A neutral Ni-on-Sb antisite defect (4-fold site) in tetragonal Ca₂MgNi₄Sb₃ (#115) (30-atom supercell) was studied in r²SCAN+rVV10, where its DOS within ~0.4 eV of E_F equals 0.648 states/eV per atom.
Within vdW-DF-cx, TaTi2N3 (P63mc) is found to have a DOS within ~0.4 eV of E_F of 0.550 states/eV per atom.
hexagonal CrV₂WN₄ (#187) was studied in r2SCAN, where its DOS within ~0.4 eV of E_F equals 0.514 states/eV per atom.
Within r²SCAN+D3(BJ), B replacing C (next to 3 Ta and 3 Zr) in monoclinic Zr₂Ta₂WC₅ (#12) (1-in-15 replacement) is found to have a DOS within ~0.4 eV of E_F of 0.256 states/eV per atom.
A neutral P-on-Se antisite defect (site 3 of 3) in rhombohedral La₈P₃Se₅ (#166) (32-atom supercell) was studied in r2SCAN, where its DOS within ~0.4 eV of E_F equals 0.407 states/eV per atom.
A15 Mo3Pt (Pm-3n) was studied in HLE17, where its DOS within ~0.4 eV of E_F equals 1.067 states/eV per atom.
Within r2SCAN, monoclinic Ca₂ZrSnP₄ (#10) is found to have a DOS within ~0.4 eV of E_F of 0.229 states/eV per atom.
Within PBEsol, orthorhombic YLuGe₂ (#57) (periodic 2/2 multilayer) is found to have a DOS within ~0.4 eV of E_F of 0.485 states/eV per atom, a VRH shear modulus G of 60.45 GPa, a VRH-averaged elastic modulus E of 148.0 GPa, a Poisson's ratio (Voigt–Reuss–Hill average) of 0.224, a longitudinal wave velocity of the polycrystalline aggregate of 4.610 km s⁻¹ and a transverse elastic wave velocity in the polycrystal of 2.748 km s⁻¹.
Within HSE06, TaMo2C2 (P4/mbm) is found to have a DOS within ~0.4 eV of E_F of 0.451 states/eV per atom.
hexagonal Ni₂Cu₃Al₃ (#189) was studied in r2SCAN, where its DOS within ~0.4 eV of E_F equals 0.292 states/eV per atom.
monoclinic ordered WSnTe₂.₅Se₁.₅ (#6) was studied in HSE06, where its DOS within ~0.4 eV of E_F equals 0.284 states/eV per atom.
monoclinic Ni₄Au₂CuAgPb₈ (#12) (under 3 GPa) was studied in HSE06, where its DOS within ~0.4 eV of E_F equals 0.414 states/eV per atom.
Within HSE12s, monoclinic W₂MoCo₂Ni₇ (#12) is found to have a DOS within ~0.4 eV of E_F of 0.661 states/eV per atom.
Within r2SCAN, a neutral Co vacancy in hexagonal CeCo₃B₂ (#191) (36-atom supercell) is found to have a DOS within ~0.4 eV of E_F of 0.762 states/eV per atom.
Within optB88-vdW, Hf replacing Nb in orthorhombic NbTe₅ (#63) (1-in-6 replacement) (remark: doubtful: the cells may differ in a second way, such as a distortion that only some of them made, so their differences needn't come from the stated change) is found to have a DOS within ~0.4 eV of E_F of 0.384 states/eV per atom.
Within r²SCAN-L, hexagonal SrRh₆Sn₃As (#187) is found to have a DOS within ~0.4 eV of E_F of 0.453 states/eV per atom.
Te replacing I in orthorhombic ZrIBr₂ (#40) (1-in-8 replacement) was studied in r²SCAN+D3(BJ) (remark: doubtful: the cells may differ in a second way, such as a distortion that only some of them made, so their differences needn't come from the stated change), where its DOS within ~0.4 eV of E_F equals 0.191 states/eV per atom.
trigonal Sn₂Ge₃C (#156) was studied in r2SCAN, where its DOS within ~0.4 eV of E_F equals 0.117 states/eV per atom.
A neutral Sc vacancy (site 3 of 5) in tetragonal Sc₁₂ZrAl₃ (#123) (32-atom supercell) was studied in r2SCAN, where its DOS within ~0.4 eV of E_F equals 1.256 states/eV per atom.
Mg2RuGa3 (R-3m) was studied in HSE06, where its DOS within ~0.4 eV of E_F equals 0.308 states/eV per atom.
Within r2SCAN, monoclinic Hf₃CdHg₂Ga₆ (#12) (under 3 GPa) is found to have a DOS within ~0.4 eV of E_F of 0.295 states/eV per atom.
rhombohedral V₈Ga₄BC₃ (#160) (under biaxial strain of +1.6% in the (0001) plane, other dimensions fixed) was studied in r2SCAN, where its DOS within ~0.4 eV of E_F equals 0.552 states/eV per atom and its average of the two in-plane principal stresses (tension taken as positive) equals 6.224 GPa.
Within WC, a neutral Ga self-interstitial in rhombohedral In₆GaN₂As₅ (#160) (42-atom supercell) is found to have a DOS within ~0.4 eV of E_F of 0.121 states/eV per atom.
PtWSe4 (R-3m) (2 + 2 superlattice) was studied in SCAN, where its DOS within ~0.4 eV of E_F equals 0.297 states/eV per atom.
Ga8Te3Se (Amm2) was studied in HISS, where its DOS within ~0.4 eV of E_F equals 0.225 states/eV per atom.
Within BEEF-vdW, Se replacing N (site 1 of 3) in triclinic ScHf₅N₅ (#2) (1-in-15 replacement) is found to have a DOS within ~0.4 eV of E_F of 0.348 states/eV per atom.
Within HSE06, Cd replacing Ge in cubic Hf₄Co₇Ge₆ (#229) (16.7% Cd substitution) is found to have a DOS within ~0.4 eV of E_F of 0.329 states/eV per atom.
Within WC, ZrAuGa (P-6m2) is found to have a DOS within ~0.4 eV of E_F of 0.372 states/eV per atom.
Within vdW-DF3-opt2, a neutral Nb self-interstitial in tetragonal ordered YTa₀.₅Nb₀.₅Si (#115) (24-atom supercell) is found to have a DOS within ~0.4 eV of E_F of 0.755 states/eV per atom.
Within v2-sregTM, orthorhombic ordered Hf₀.₅Ti₀.₅WO₄ (#65) is found to have a DOS within ~0.4 eV of E_F of 0.393 states/eV per atom.
Within r2SCAN, H replacing O in cubic NbO (#221) (1-in-12 replacement) is found to have a DOS within ~0.4 eV of E_F of 0.351 states/eV per atom.
Within LDA, MgIn4Ga4 (I4/mmm) is found to have a DOS within ~0.4 eV of E_F of 0.386 states/eV per atom.